{"formula": "gallium aluminum phosphide GaAlP2", "sg": "P-4m2", "xc": "SevenNet-l3i5 (machine-learned potential)", "unit-cell volume [Å³]": 83.29, "number of formula units Z": 1}
{"formula": "tetragonal NaTaO3", "xc": "DFT (PBE)", "unit-cell volume [Å³]": 120.4, "number of formula units Z": 2, "volume per atom [Å³]": 12.04}
{"formula": "thulium iridium boride Tm2Ir9B6", "sg": "P6/mmm", "xc": "DFT (r2SCAN)", "unit-cell volume (17 atoms) [Å³]": 232.2}
{"formula": "strontium tin selenide SrSn2Se3", "sg": "Immm", "xc": "rMS-RPBEl", "unit-cell volume [Å³]": 351.9, "number of formula units Z": 2}